CsCo2InCl8 [R-3] / r2SCAN+U+rVV10 / energy above the convex hull 61 meV per atom / density 3.44 g/cm³
trigonal Mn$_2$CaP$_2$ [P$\bar{3}$m1] / r2SCAN / energy above the convex hull 0.0 meV per atom / cohesive energy 4.05 eV/atom / density 3.62 g/cm³
NaSbTe2 [R-3m] / r2SCAN+rVV10 / energy above the convex hull 0.0 meV per atom / cohesive energy 2.77 eV/atom / density 5.36 g/cm³ / formation enthalpy with spin-orbit coupling -0.522 eV/atom; vs lab value: NaSbTe2 (cubic, Fm-3m): density = 5.24 g/cm³ (calculated from lattice parameters; quenched, metastable)
K3HSe2O8 [C2/c] / r2SCAN / energy above the convex hull 0.0 meV per atom / cohesive energy 3.71 eV/atom / density 3.11 g/cm³
tetragonal LuOAt [P4/nmm] / r2SCAN+rVV10 / energy above the convex hull 0.0 meV per atom / density 9.35 g/cm³ / formation enthalpy with spin-orbit coupling -2.736 eV/atom
Co2PaOsO8 [Cmmm] / r2SCAN+U / energy above the convex hull 60 meV per atom / density 7.87 g/cm³ / formation enthalpy with spin-orbit coupling -1.999 eV/atom
monoclinic YLiRbI$_5$ [C2/c] / r2SCAN+rVV10 / energy above the convex hull 38 meV per atom / cohesive energy 3.31 eV/atom / density 4.02 g/cm³ / formation enthalpy with spin-orbit coupling -1.539 eV/atom
cubic UMgF$_6$ [Fm$\bar{3}$m] / r2SCAN+U / energy above the convex hull 53 meV per atom / density 4.31 g/cm³
LiPbNpCl6 [P-31c] / r2SCAN+rVV10 / energy above the convex hull 80 meV per atom / cohesive energy 3.95 eV/atom / density 4.46 g/cm³ / formation enthalpy with spin-orbit coupling -1.944 eV/atom
monoclinic Hf$_2$LiK$_3$Te$_6$ [C2/m] / r2SCAN+rVV10 / energy above the convex hull 0.0 meV per atom / cohesive energy 3.89 eV/atom / density 5.41 g/cm³ / formation enthalpy with spin-orbit coupling -1.155 eV/atom
PbPdTeO6 [P-31c] / r2SCAN / energy above the convex hull 0.0 meV per atom / cohesive energy 3.91 eV/atom / density 6.98 g/cm³ / formation enthalpy with spin-orbit coupling -0.949 eV/atom
orthorhombic ScLa$_3$O$_6$ [Cmc2$_1$] / r2SCAN / energy above the convex hull 62 meV per atom / cohesive energy 6.98 eV/atom / density 5.68 g/cm³
tetragonal Rb$_3$Cs$_2$Br$_3$F$_2$ [I4/mmm] / r2SCAN+rVV10 / energy above the convex hull 83 meV per atom / cohesive energy 3.33 eV/atom / density 3.56 g/cm³
monoclinic K$_3$Bi$_2$As$_3$O$_{12}$ [C2/c] / r2SCAN / energy above the convex hull 0.0 meV per atom / cohesive energy 4.16 eV/atom / density 5.12 g/cm³ / formation enthalpy with spin-orbit coupling -1.619 eV/atom
B2Ca2O6Zn [C2/m] / r2SCAN / energy above the convex hull 44 meV per atom / cohesive energy 5.95 eV/atom / density 3.81 g/cm³
trigonal YGdCs$_2$S$_4$ [P$\bar{3}$m1] / r2SCAN+rVV10 / energy above the convex hull 0.0 meV per atom / cohesive energy 4.97 eV/atom / density 4.60 g/cm³